Calculated properties

* DyErY2N4 (space group P2/m): DFT-r2SCAN ΔHf -2.0 eV per atom
* Ba2IrPdO6 (space group Fm-3m): mBEEF ΔHf -1.6 eV per atom